crystal, space group, method, cell volume V [Å³], number of formula units Z
Th2NiB10, "Pbam, no. 55", r2SCAN, 263.9, 2